First-principles data

Compound, Symmetry, Method, Result
Al3Se2S2, C2/m, r2SCAN, unit cell volume (14 atoms) 266.6 Å³
AsCuLi₂S₄, "I4̄2m, tetragonal", LDA, volume of the unit cell 295.8 Å³; number of atoms in the cell 16
rock-salt ScN, Fm-3m, PBE, volume of the conventional unit cell (8 atoms) 91.81 Å³; volume per atom 11.48 Å³
LiMoNaO₄, "I4̄, tetragonal", PBEsol, volume of the unit cell (Z = 2) 225.5 Å³
BaCa3, Fm-3m, MACE-MPA-0 (machine-learned potential), cell volume V 742.2 Å³; number of atoms in the cell 16
NaS₂Yb, "R3̄m, rhombohedral", PBE0, volume of the conventional unit cell (hexagonal axes) 264.0 Å³; number of atoms in the cell 12; volume per atom 22.00 Å³
AsBaCd₂P, "P4mm, tetragonal", r2SCAN, cell volume V (Z = 1) 150.5 Å³
CoVO4, C2/m, r2SCAN+rVV10, conventional cell volume (Z = 4) 250.9 Å³; volume per atom 10.45 Å³
F₂HIn, "P6₃/mmc, hexagonal", r2SCAN, cell volume (Z = 2) 150.0 Å³
AgIn, "P4/mmm, tetragonal", PBEsol, volume of the unit cell (Z = 1) 38.97 Å³; volume per atom 19.48 Å³
YAlO3, R-3c, r2SCAN, volume of the unit cell (hexagonal axes) 302.9 Å³; number of formula units Z 6
CsLiS, "P2₁/m, monoclinic", r2SCAN, unit cell volume 211.1 Å³; number of formula units Z 2